First-principles data

I-42m Zr3GeO8(101) on P63/mmc MoTe2(0001)
functional: r²SCAN+rVV10
separation work: 0.49 J/m^2
minimum interfacial distance: 3.03 angstrom
interfacial dipole shift: 0.19 eV

scheelite-type LiYF₄(112)/Mg(0001) interface
functional: r²SCAN+rVV10
remark: this method failed a lab check: a work of adhesion's change between two substrates
ideal work of separation (W_sep): 0.36 J/m^2
adhesion energy Wad (capped at twice the metal's surface energy): 0.36 J/m^2
contact angle (CA): 117 degrees

tetragonal ZrO₂(101) grown on tetragonal CuAlS₂(101), fit 2
functional: r²SCAN+rVV10
separation work: 1.29 J/m^2
minimum interfacial distance: 1.69 angstrom
interfacial dipole shift: -1.41 eV

cubic CoSi₂(111) grown on trigonal MgO₂H₂(0001)
functional: r²SCAN+rVV10
remark: this method failed a lab check: work of separation
separation work: 0.352 J/m^2